MS-PBEl gives B2 PdAl in Pm-3m (remark: doubtful) an electronic density of states near the Fermi level (within about 0.4 eV) of 0.332 states/eV per atom.

rVV10 predicts that cubic NbFe2 in #227 has an electronic density of states near the Fermi level (within about 0.4 eV) of 1.325 states/eV per atom, a spin polarization around the Fermi energy of -3.04 % and a maximum local spin moment of 0.930 Bohr magnetons.

r2SCAN+D3(BJ)+SOC gives tetragonal Mg2YSnN in #123 an electronic density of states near the Fermi level (within about 0.4 eV) of 0.064 states/eV per atom.

DFT (r2SCAN) gives a neutral indium-on-gallium antisite defect (In_Ga) in monoclinic InGa2AlAs4 in #12 (simulation box of 32 atoms) an electronic density of states near the Fermi level (within about 0.4 eV) of 0.335 states/eV per atom.

DFT (PBEsol) predicts that gold-site aluminum (Al_Au) in tetragonal TiAu4 in #87 (with 4.17% aluminum) (remark: doubtful: the average over energy may be far from the value at the Fermi level itself, and can even change the other way) has an electronic density of states near the Fermi level (within about 0.4 eV) of 0.733 states/eV per atom.

HISS predicts that CrB-type YGe has an electronic density of states near the Fermi level (within about 0.4 eV) of 0.388 states/eV per atom.

BEEF-vdW gives rhombohedral Sn2Te3 in #166 an electronic density of states near the Fermi level (within about 0.4 eV) of 0.515 states/eV per atom.

DFT (r2SCAN) predicts that TaV2Ni6Hg3 in Cmmm (on the lattice of TaV2Ni6Zn3) has an electronic density of states near the Fermi level (within about 0.4 eV) of 0.652 states/eV per atom, a polycrystalline shear modulus in the Voigt-Reuss-Hill approximation of 90.40 GPa, an isotropic Young's modulus in the Voigt–Reuss–Hill (VRH) scheme of 248.9 GPa, a Poisson's ratio (Voigt–Reuss–Hill average) of 0.377, a speed of sound (longitudinal, polycrystalline) of 5.665 km s⁻¹ and a polycrystalline shear wave velocity of 2.517 km s⁻¹.

DFT (r2SCAN) gives trigonal V2Ni12Si7 in #147 an electronic density of states near the Fermi level (within about 0.4 eV) of 0.493 states/eV per atom, a spin polarization around the Fermi energy of -5.31 % and a maximum local spin moment of 2.169 Bohr magnetons.

hybrid DFT (HSE06) predicts that a neutral gold-on-silver antisite defect (Au_Ag) (site 1 of 3) in orthorhombic Au4Ag3Bi in #51 (simulation box of 32 atoms) (remark: doubtful) has an electronic density of states near the Fermi level (within about 0.4 eV) of 0.233 states/eV per atom.

rev-vdW-DF2 predicts that orthorhombic SrAl2PtPb in #42 has an electronic density of states near the Fermi level (within about 0.4 eV) of 0.364 states/eV per atom.

DFT (r2SCAN) gives arsenic-site sulfur (S_As) in NiAs-type aluminium arsenide (with 16.7% sulfur) an electronic density of states near the Fermi level (within about 0.4 eV) of 0.150 states/eV per atom.

AM05 predicts that a neutral vacant cobalt site (Va_Co) (site 2 of 3) in rhombohedral RuCo7Si8 in #146 (simulation box of 32 atoms) has an electronic density of states near the Fermi level (within about 0.4 eV) of 0.477 states/eV per atom.

AM05 gives IrRh2Pt12 in I4/m (at 20 GPa) an electronic density of states near the Fermi level (within about 0.4 eV) of 1.435 states/eV per atom.

OFR2 gives monoclinic Ti5CuSb2 in #15 an electronic density of states near the Fermi level (within about 0.4 eV) of 1.138 states/eV per atom.

BEEF-vdW gives tetragonal Ti5Co4Pd in #123 an electronic density of states near the Fermi level (within about 0.4 eV) of 1.090 states/eV per atom, a spin polarization around the Fermi energy of 22.38 % and a maximum local spin moment of 0.867 Bohr magnetons.

DFT (PBEsol) gives a neutral vacant antimony site (Va_Sb) (next to 4 Ag and 2 Sn) in tetragonal AgSn4Sb5 in #139 (simulation box of 50 atoms) an electronic density of states near the Fermi level (within about 0.4 eV) of 0.487 states/eV per atom.

r2SCAN+SOC gives a neutral vacant calcium site (Va_Ca) in trigonal CaPtP in #164 (simulation box of 54 atoms) an electronic density of states near the Fermi level (within about 0.4 eV) of 0.440 states/eV per atom.

DFT (PBEsol) gives tetragonal Ta2MoCo6Al3 in #123 an electronic density of states near the Fermi level (within about 0.4 eV) of 0.680 states/eV per atom.

DFT (r2SCAN) predicts that monoclinic Y2GaSi2 in #12 has an electronic density of states near the Fermi level (within about 0.4 eV) of 0.425 states/eV per atom and a max. Γ phonon freq. (computed cell) of 380.9 cm⁻¹.

HSEsol predicts that a neutral Zr vacancy in L12 ZrAl3 in Pm-3m (32-atom cell) has an electronic density of states near the Fermi level (within about 0.4 eV) of 0.281 states/eV per atom.

HSE12s predicts that Sn substituting for Si in Y5Si3 in P63/mcm (1 in 12) has an electronic density of states near the Fermi level (within about 0.4 eV) of 0.474 states/eV per atom.

OFR2 predicts that orthorhombic Au8In2SnPbSb4 in #65 ([100], [010] shear strain component = +3%) has an electronic density of states near the Fermi level (within about 0.4 eV) of 0.435 states/eV per atom.

MS2 predicts that rhombohedral CoGe (cobalt monogermanide) in #166 has an electronic density of states near the Fermi level (within about 0.4 eV) of 0.291 states/eV per atom, a spin polarization around the Fermi energy of 17.29 % and a maximum local spin moment of 0.947 Bohr magnetons.

r2SCAN+rVV10 gives orthorhombic Y4PdPtAl2 in #25 (superlattice with a 2 + 2 repeat) an electronic density of states near the Fermi level (within about 0.4 eV) of 0.840 states/eV per atom.

hybrid DFT (HSE06) predicts that CaCu8Zn4 in C2/m has an electronic density of states near the Fermi level (within about 0.4 eV) of 0.288 states/eV per atom.

DFT (LDA) predicts that Pb substituting for Si (site 1 of 3) in Ba2MgZn3Si4 in P-4m2 (25% Pb) has an electronic density of states near the Fermi level (within about 0.4 eV) of 0.207 states/eV per atom.

TASK gives rhombohedral V3Mo3Si2 in #155 (superlattice with a 1 + 1 repeat) an electronic density of states near the Fermi level (within about 0.4 eV) of 0.436 states/eV per atom.

HISS gives a neutral vacant nickel site (Va_Ni) (next to 6 Al, 2 Cu and 4 Ni) in orthorhombic Ni3CuAl2 in #65 (simulation box of 36 atoms) an electronic density of states near the Fermi level (within about 0.4 eV) of 0.280 states/eV per atom.

MS1 gives tetragonal ZrPt2Mg in #131 an electronic density of states near the Fermi level (within about 0.4 eV) of 0.568 states/eV per atom.

DFT (r2SCAN) gives orthorhombic LaCuAu2 in #63 an electronic density of states near the Fermi level (within about 0.4 eV) of 0.444 states/eV per atom.

hybrid DFT (HSE06) predicts that Y2SnGe in C2/m (4 + 4 superlattice) has an electronic density of states near the Fermi level (within about 0.4 eV) of 0.411 states/eV per atom.